Calculated properties

[r2SCAN] NdIrSi3 in I4mm: superconducting temperature at other mu star without 4f moments (0.10) = 1.4 K, superconducting temperature at other mu star without 4f moments (0.16) = 0.29 K
[PBEsol] HfZr2GeS8 in C222: density = 4.081 g/cm³, mean distance to the nearest neighbour = 2.438 Å, lattice constant a = 7.050 Å, lattice constant b = 11.37 Å, lattice constant c = 7.005 Å, mean distance from the Ge site to its 6 nearest neighbours = 2.422 Å
[optB86b-vdW] Rh2Ga2Sn in P-3m1: density of states within about 0.2 eV of the Fermi level = 0.564 states/eV per atom
[PBEsol] BeHg2Zn2S5 in C2221: hole mass (harmonic mean over directions) = 0.312 m_e
[r2SCAN with HSE06 band edges] NiSi2 on Si(110), with segregated Pt (remark: this method failed its lab check): electron barrier = 0.50 eV, hole barrier = 0.62 eV
[r2SCAN] (010) BaMg5Pt2 surface in Immm, 12.2 Å slab: work function = 3.14 eV
[r2SCAN+rVV10 with HSE06 band edges] BaSe3 (barium triselenide) in P-421m, Br_{Se} defect, crystallographic site 4e at (0.19, 0.69, 0.48), synthesis conditions most favoring the defect: formation energy with Fermi level at valence band top (charge +1) = 0.23 eV, formation energy with Fermi level at valence band top (charge 0) = 1.02 eV, formation energy with Fermi level at valence band top (charge -1) = 2.20 eV
[r2SCAN] KMoO3(IO3) in P21/c: electron mass (along b) = 1.6 m_e
[HSE06 with spin–orbit coupling] Ba2Mg2Sb3 in C2/m, electrons in the conduction band: Seebeck coefficient at 600 K (doping 1e+18 per cm³) = -542 μV/K, Seebeck coefficient at 600 K (doping 1e+19 per cm³) = -366 μV/K, Seebeck coefficient at 600 K (doping 1e+20 per cm³) = -171 μV/K, Seebeck coefficient at 600 K (doping 1e+21 per cm³) = -30 μV/K
[r2SCAN] K3DyOs2O9 in P-3m1: formation energy = -1.92 eV per atom
[SCAN+rVV10] Cu2ZnSiS2Se2 in Fmm2, biaxial ε∥ = -3%, (001) plane: calculated smallest direct gap = 1.304 eV
[r2SCAN+U] LiTl2UCl6 in P21/c: energy above hull = 39 meV/atom, density = 5.07 g/cm³
[r2SCAN] (001) Ti8N5 surface in P-4m2 (remark: on the Ti2N side of (001), next to Ti): barrier to splitting adsorbed NH3 in r2SCAN = 0.88 eV, barrier to splitting gaseous NH3 in r2SCAN = 0.05 eV, energy of NH3's fragments side by side in r2SCAN = -1.98 eV, transition-state energy for splitting NH3 in r2SCAN = 0.05 eV
[r2SCAN] Ti5Te4 in I4/m: largest atomic moment = 1.19 μB, magnetisation = 0.00 T, size of the spin polarisation at Fermi level = 0.00 %, lead of parallel spins over the best other order = -52 meV per magnetic atom
[r2SCAN+rVV10] BiAl2Se4 in P4/nnc: bulk modulus = 26 GPa
[r2SCAN] LuFe2ScO6 in P3: bulk modulus = 182 GPa